Simulation summary

When the lithium platinum phosphide Li2PtP (No. 216) is calculated with DFT (r2SCAN), the line resistivity at 8 nm linewidth and 300 K (square cross-section, r2SCAN) is 59.2 micro-ohm cm. We ran r2SCAN+rVV10 on LiSrPo3 (No. 129) and found that its calculated density is 7.12 g cm⁻³, its energy above the convex hull of competing phases is 51 meV atom⁻¹, its cohesive energy per atom is 3.14 eV/atom and its density of states at the Fermi level is 0.21 per eV per atom.